First-principles data

cubic SnTe | rVV10 | cell volume V (Z = 4): 269.3 Å³
InGa2P3 (space group P3m1) | DFT (PBEsol) | volume of the unit cell (6 atoms): 130.9 Å³
Mg<sub>3</sub>Zn<sub>2</sub>O<sub>5</sub> (space group C2/m, #12) | MS0 | cell volume V: 190.0 Å³ | number of atoms in the cell: 20
AgInTe2 (space group I-42d) | AM05 | unit-cell volume (Z = 4): 544.9 Å³
U<sub>2</sub>ZrO<sub>4</sub>Cl<sub>8</sub> (space group P-1, #2) | DFT (r2SCAN) | unit cell volume (15 atoms): 390.8 Å³ | volume per atom: 26.05 Å³
tetragonal KO<sub>2</sub> (space group I4/mmm, #139) | optB88-vdW | unit cell volume (Z = 2): 99.00 Å³ | volume per atom: 16.50 Å³
BiRuO<sub>3</sub> (space group R3c, #161) | DFT (PBEsol) | unit cell volume (hexagonal axes, Z = 6): 353.4 Å³ | volume per atom: 11.78 Å³
LuTaS<sub>4</sub> (space group P2/m, #10) | r2SCAN+D3(BJ) | unit-cell volume (6 atoms): 132.9 Å³